DFT-HSE06 gives Fe_{Hf} in O-Hf glass (33.3 at.% Hf, balance O) (mean value for the sites sampled) (remark: this method missed its lab check; a learned potential made the glass) an unrelaxed charge transition level from E_VBM, -1 → -2 in the -1 geometry of 4.50 eV, a vertical defect level below Ec, charge state -1 to -2 of 1.12 eV, an unrelaxed charge transition level from E_VBM, -2 → -1 in the -2 geometry of 2.37 eV, a vertical defect level below Ec, charge state -2 to -1 of 3.25 eV, an unrelaxed charge transition level from E_VBM, -3 → -2 in the -3 geometry of 4.29 eV and a vertical defect level below Ec, charge state -3 to -2 of 1.34 eV.
DFT-HSE06 gives N_{i} in Si-N-O glass (40 at.% N and 20 at.% O, balance Si) (mean value for the sites sampled) (remark: this method missed its lab check in oxides; a learned potential made the glass) an unrelaxed charge transition level from E_VBM, +1 → 0 in the +1 geometry of 2.75 eV, a vertical defect level below Ec, charge state +1 to 0 of 1.93 eV, an unrelaxed charge transition level from E_VBM, 0 → +1 in the 0 geometry of -0.21 eV, a vertical defect level below Ec, charge state 0 to +1 of 4.80 eV, an unrelaxed charge transition level from E_VBM, 0 → -1 in the 0 geometry of 3.80 eV and a vertical defect level below Ec, charge state 0 to -1 of 0.88 eV.
DFT-HSE06 gives Sn_{Ta} in O-Ta glass (28.6 at.% Ta, balance O) (mean value for the sites sampled) (remark: this method missed its lab check; a learned potential made the glass; only 3 of 6 sites gave a value) an unrelaxed charge transition level from E_VBM, -2 → -3 in the -2 geometry of 4.83 eV and a vertical defect level below Ec, charge state -2 to -3 of 0.10 eV.